Simulation summary

| formula | space group | case | functional | remark | result |
|---|---|---|---|---|---|
| ordered ScTa0.5Nb0.5Ge | P-4m2 | - | v2-sregTM | - | electronic DOS in a window of about ±0.2 eV centered on the Fermi energy 0.955 states/eV per atom |
| Al2ScZn | F-43m | on the lattice of Mg2ScZn | MS2 | doubtful | electronic DOS in a window of about ±0.2 eV centered on the Fermi energy 0.722 states/eV per atom; mean carrier speed at the Fermi energy 6.176 10⁵ m/s |
| Zn2Ir3La | P6/mmm | - | HSEsol | - | electronic DOS in a window of about ±0.2 eV centered on the Fermi energy 0.439 states/eV per atom |
| Gd2BiO2 | I4/mmm | +1% uniaxial strain along [001] | HSE12 | - | electronic DOS in a window of about ±0.2 eV centered on the Fermi energy 0.101 states/eV per atom; spin polarization around the Fermi energy -1.43 %; highest spin moment of any atom 6.942 μB; total energy per atom referenced to zero strain 0.638 meV/atom; uniaxial stress (+ tensile, − compressive) 0.997 GPa |
| AlCu2Nb | P4/mmm | - | LDA (VWN)+SOC | doubtful | electronic DOS in a window of about ±0.2 eV centered on the Fermi energy 0.548 states/eV per atom; mean carrier speed at the Fermi energy 5.337 10⁵ m/s |
| SnMnS4 | P2/m | - | HSE06 | - | electronic DOS in a window of about ±0.2 eV centered on the Fermi energy 0.041 states/eV per atom; spin polarization around the Fermi energy 36.48 %; highest spin moment of any atom 3.584 μB |
| CuMoFe2Pt4 | P4/mmm | +1.5% biaxial strain in the (001) plane | PBEsol | - | electronic DOS in a window of about ±0.2 eV centered on the Fermi energy 0.670 states/eV per atom; spin polarization around the Fermi energy -19.29 %; highest spin moment of any atom 2.969 μB |
| PdCoSe3 | R3c | - | LAK | - | electronic DOS in a window of about ±0.2 eV centered on the Fermi energy 0.567 states/eV per atom |
| Al5InAg | P4/mmm | - | LDA | - | electronic DOS in a window of about ±0.2 eV centered on the Fermi energy 0.365 states/eV per atom |
| MoZrN2 | P4/mmm | - | PBEsol | - | electronic DOS in a window of about ±0.2 eV centered on the Fermi energy 0.636 states/eV per atom |
| Ga2Cu2Sr | P4/nmm | - | r2SCAN-L | - | electronic DOS in a window of about ±0.2 eV centered on the Fermi energy 0.482 states/eV per atom |
| TaHfCa2N4 | P2/m | - | WC | - | electronic DOS in a window of about ±0.2 eV centered on the Fermi energy 0.189 states/eV per atom |
| VTa2S2Se4 | P3m1 | - | r2SCAN | - | electronic DOS in a window of about ±0.2 eV centered on the Fermi energy 0.332 states/eV per atom; spin polarization around the Fermi energy -0.73 %; highest spin moment of any atom 1.217 μB |
| Al5Co4Mo | P4/mmm | +1.2% (001) biaxial strain | WC | - | electronic DOS in a window of about ±0.2 eV centered on the Fermi energy 0.673 states/eV per atom |
| Mn2CoZn | - | (110) film, about 8 Å thick, with Hg for the outermost Zn | HSE06 | - | electronic DOS in a window of about ±0.2 eV centered on the Fermi energy 0.264 states/eV per atom; spin polarization around the Fermi energy -23.81 %; highest spin moment of any atom 4.077 μB |
| SnCu2 | P4/nmm | - | AM05 | - | electronic DOS in a window of about ±0.2 eV centered on the Fermi energy 0.313 states/eV per atom |